Calculated properties

ordered Zr0.5Ti0.5GeO4 [Immm] / MACE-MPA-0 (machine-learned potential) / cell volume (24 atoms): 261.4 Å³ / volume per atom: 10.89 Å³
platinum palladium nickel silicide PtPdNi2Si4 [Pm] / PET-OMat-S (machine-learned potential) / unit cell volume (8 atoms): 109.9 Å³
copper manganese selenide CuMnSe2 [P3m1] / PBEsol / conventional cell volume: 88.00 Å³ / number of formula units Z: 1
Ba7SrPb6Ti2O24 [R3] / HSE06 / unit cell volume (hexagonal axes, 120 atoms): 1756 Å³